Computed values

Compound & Symmetry & Case & Method & Remark & Result \\
\hline
NbCoB2 & Pnma & (210) surface, no spin & GGA-PBEsol & - & E_surf 3.07 J m⁻² \\
C26H38N6Ni & No. 12 & - & HSE & - & calculated minimum direct band gap 5.16 eV; calculated Eg^SOC 5.15 eV \\
Ge1 V7 & No. 139 & - & r²SCAN & - & incompressibility 160 GPa \\
Au2 Ga3 Mg2 & No. 12 & - & r²SCAN & - & spectral extent of optical hyperbolicity 0.00 eV; average interband ε₂ between 800 and 2500 nm 46 \\
Al2 As1 Sb1 & No. 115 & C-on-As substitution (CAs) & r²SCAN+rVV10 with HSE06 band edges & - & trap level Et − Ev (0/−1) 0.05 eV; trap depth Ec − Et (0/−1) 1.28 eV \\
Sc5CoRh4 & P4/mmm & - & r²SCAN & metallic, and in good metals electrons carry most of the heat & Pugh's ductility index (B/G) 2.10; P-wave velocity VP 5.68 km s⁻¹; transverse acoustic velocity 3.07 km s⁻¹; mean sound speed 3.42 km s⁻¹; θD 402 K; minimum lattice thermal conductivity κ_min 1.0 W/(m·K) \\
Ba1 In1 Pd1 Si2 & No. 107 & - & SevenNet-l3i5 (machine-learned potential) & - & incompressibility 61 GPa \\
Ag1 Te2 Y1 & No. 164 & - & r²SCAN & - & volume 28.9 Å³/atom \\
Ba2 Ca1 Te3 & No. 164 & La-on-Ba substitution (LaBa) & r²SCAN+rVV10 with HSE06 band edges & - & no. of unpaired e⁻ (charge +1) 0.00; no. of unpaired e⁻ (charge 0) 1 \\
Bi1 Y5 & No. 65 & - & r²SCAN & - & real dielectric function ε1(633 nm) -1.4; ε″(633 nm) 14 \\
Fe2 H2 Ti1 Zr1 & No. 12 & - & r²SCAN & - & average distance from Zr to its 4 nearest neighbors 2.224 Å \\
C1 I1 N1 & No. 59 & - & r²SCAN+D3(BJ) & - & incompressibility 10 GPa \\
Co1 Ni5 & No. 123 & - & r²SCAN & - & E_form -0.01 eV per atom \\
CaMnSb2 & P4/nmm & - & r²SCAN & - & volume 26.2 Å³/atom \\
Ba8Ge2P & C2/m & - & r²SCAN & - & average Bader charge of Ba 0.79 e; average Bader charge of Ge -2.15 e; average Bader charge of P -2.03 e \\
Se3 Te1 V2 & No. 160 & keeping the Mo2Se3Te lattice & PBEsol+DMFT & - & largest paramagnetic-state d-shell local moment at long times 0.743 Bohr magnetons; maximum instantaneous local moment of a d shell 1.970 Bohr magnetons; effective mass enhancement 1.758 \\
Ce2 Cl12 Rb5 & No. 12 & - & r²SCAN+U & - & average volume of rubidium atoms by Bader partitioning 28.8 Å^3; average volume of cerium atoms by Bader partitioning 18.2 Å^3; average volume of chlorine atoms by Bader partitioning 32.8 Å^3 \\
defect chalcopyrite CdIn2Te4 & - & In(3d5/2) photoemission peak & HSE & - & EB referred to the valence-band maximum (VBM) 441.47 eV \\
Cu1 In1 Mg2 & No. 139 & - & r²SCAN & - & perceptual lightness L* 91; redness (a*) -2; b* 1; chroma C* 3 \\
Ir2 Si2 Sr1 & No. 129 & - & r²SCAN & - & Ir–Si nearest-neighbor distance 2.43 Å; Sr–Ir nearest-neighbor distance 3.20 Å \\
Ge1 Te3 Tl3 & No. 148 & temperature: 300 & Boltzmann equation in PET-MAD, on a structure that the potential relaxed and DFT didn't & - & mean ratio of phonon linewidth to phonon frequency at 300 K from the Boltzmann equation with MLIP force constants 8.39 % \\
Pd2SbTe & P-6m2 & - & r²SCAN & - & Drude plasma frequency 5.54 eV; square root of the mean-square Fermi velocity 7.14 ×10⁵ m/s; bulk resistivity × electron mean free path 12.2 ×10⁻¹⁶ Ω m²; ωp,min 5.35 eV; maximum plasma energy ħω_p 5.63 eV; ρλ product along the best axis 12.0 ×10⁻¹⁶ Ω m² \\
In1 O4 P1 & No. 141 & at a temperature of 300 K & r²SCAN & - & frequency ω at which the normalized cumulative κL of 100 nm grains reaches 50% 106 cm^-1; frequency ω at which the normalized cumulative κL of 100 nm grains reaches 90% 273 cm^-1 \\
Nb1 V2 W1 & No. 225 & - & r²SCAN & metallic, and in good metals electrons carry most of the heat & Pugh's ductility index (B/G) 6.78; P-wave velocity VP 4.99 km s⁻¹; transverse acoustic velocity 1.75 km s⁻¹; mean sound speed 1.99 km s⁻¹; θD 240 K; minimum lattice thermal conductivity κ_min 0.78 W/(m·K) \\
In1 Mg1 Rh1 Zr1 & No. 216 & - & GGA-PBEsol & - & electron band mass 0.73 m_e \\
monoclinic CaSi2O5 & - & - & HSE & - & calculated band gap Eg 6.96 eV \\
Ga1 N2 P1 Zr4 & No. 187 & - & r²SCAN & - & σ_abs/V for a small spherical nanoparticle in water at λ = 400–700 nm 14 μm²/μm³; σ_abs/V for a small spherical nanoparticle in water at λ = 700–1350 nm 5.0 μm²/μm³ \\
tetragonal BaNi2P4 & - & (110) face, a half layer of Ba termination above 2 P & r²SCAN & - & E_surf 0.66 J m⁻² \\
fergusonite TbNbO4 & - & - & r²SCAN & - & root mean square displacement (RMSD) of O along the crystallographic a axis at 298 K 0.084 Å; square root of the b-axis mean-square displacement of O at 298 K 0.081 Å; rms displacement of O along c at 298 K 0.084 Å \\
Si2 Sn1 Ti5 & No. 140 & - & SevenNet-0 (machine-learned potential) & - & incompressibility 112 GPa \\
Mg2(SeO3)F2 & Pnma & interstitial Mg & HSE & further charges may be stable & trap level Et − Ev (+2/0) 3.58 eV; trap depth Ec − Et (+2/0) 3.23 eV \\
Bi2 Nb1 Ti5 & No. 115 & - & r²SCAN & - & spin-wave bandwidth 333 meV \\